Simulation summary

crystal, symmetry, method, remark, result
L12 TmIn₃, -, "MACE-MPA-0 (a learned potential that was trained on PBE), at its own relaxed structure and not DFT's", -, unit cell volume 98.72 Å³; number of atoms in the cell 4
La₃CAs, "Cmcm, no. 63", r2SCAN+rVV10, -, unit cell volume 507.6 Å³; number of formula units Z 4
PtTaS2Se2, C2/m, rev-vdW-DF2, -, unit cell volume (Z = 2) 251.1 Å³; volume per atom 20.92 Å³
Fe₃NiH, "Pm3̄m, no. 221", r²SCAN, -, unit cell volume 48.05 Å³; number of formula units Z 1
Nb3CrMo4, P4/mmm, r²SCAN, -, unit cell volume 127.5 Å³; number of formula units Z 1
ScNbZr₆, "P6̄m2, no. 187", GGA-PBEsol, -, unit cell volume (Z = 1) 174.6 Å³; volume per atom 21.83 Å³
Mg₄IrZn₂, "R3̄m, no. 166", r²SCAN, -, unit cell volume (hexagonal axes) 374.4 Å³; number of atoms in the cell 21; volume per atom 17.83 Å³
MoZrS₄, "Cmmm, no. 65", GFN1-xTB (tight binding), doubtful: it relaxed to a cell whose proportions differ from the given one's by over 8%, unit cell volume 252.5 Å³; number of atoms in the cell 12
Ti₂PdAg, "Fm3̄m, no. 225", HSEsol, -, unit cell volume 260.9 Å³; number of atoms in the cell 16
KMg₄P₃, "R3̄m, no. 166", PBEsol+D3, -, "unit cell volume (hexagonal axes, 24 atoms) 545.1 Å³; volume per atom 22.71 Å³"
GaTeCl, "Pca2₁, no. 29", HSE06+D3, -, unit cell volume (12 atoms) 349.3 Å³
B₆Bi, "R3̄m, no. 166", PET-OMAD-S (machine-learned potential), -, unit cell volume (hexagonal axes) 444.2 Å³; number of atoms in the cell 42
KAlS₂, "P4̄m2, no. 115", PET-OMAD-S (machine-learned potential), -, unit cell volume 102.5 Å³; number of formula units Z 1
antifluorite Ca₂Sn, -, r²SCAN, -, unit cell volume (Z = 4) 429.4 Å³; volume per atom 35.78 Å³
Heusler TiFe₂Sn, "Fm3̄m, no. 225", HISS, -, unit cell volume (16 atoms) 209.3 Å³
K2Cd(CN)4, Fd-3m, optB88-vdW, -, unit cell volume 2091 Å³; number of atoms in the cell 88
orthorhombic perovskite BaUO₃, -, r²SCAN, -, unit cell volume (20 atoms) 345.0 Å³
La₂Rh₂In₃, "C2/m, no. 12", GGA-PBEsol, -, unit cell volume 317.0 Å³; number of formula units Z 2
MoAl₂, "Immm, no. 71", r²SCAN, -, unit cell volume 90.24 Å³; number of atoms in the cell 6
In6As2PSb3, P31m, SevenNet-l3i5 (machine-learned potential), -, unit cell volume (Z = 1) 389.8 Å³; volume per atom 32.48 Å³
TiPdSi, "P6̄m2, no. 187", vdW-DF3-opt1, -, unit cell volume (Z = 1) 43.66 Å³
CaMgLaGa, "F4̄3m, no. 216", r²SCAN, -, unit cell volume (16 atoms) 445.2 Å³
NaGe₆As₆, "C2/m, no. 12", r2SCAN+rVV10, -, unit cell volume 610.0 Å³; number of atoms in the cell 26; volume per atom 23.46 Å³
Ag₂MgGeTeS₃, "Cc, no. 9", GGA-PBEsol, -, unit cell volume 749.5 Å³; number of atoms in the cell 32
Dy2AgO4, Cmce, r2SCAN+rVV10, -, unit cell volume 374.9 Å³; number of formula units Z 4
Cd3HgS3Te, Cm, SOGGA11, -, unit cell volume 488.5 Å³; number of formula units Z 2
LiTiPtGa, F-43m, GGA-PBEsol, -, unit cell volume 223.0 Å³; number of formula units Z 4
Re3GeAs6, R-3m, r²SCAN, -, "unit cell volume (hexagonal axes, 60 atoms) 1009 Å³; volume per atom 16.81 Å³"
In2Al, P4/mmm, SCAN, -, unit cell volume (3 atoms) 70.75 Å³
CdAlAsSe, "R3m, no. 160", OFR2, -, "unit cell volume (hexagonal axes, 12 atoms) 300.7 Å³; volume per atom 25.06 Å³"
WCo2Ni, I4/mmm, vdW-DF2, -, unit cell volume 100.2 Å³; number of atoms in the cell 8
C₇H₆N₄Te, "P1̄, no. 2", rVV10, doubtful: the cell isn't fully relaxed, unit cell volume 403.6 Å³; number of formula units Z 2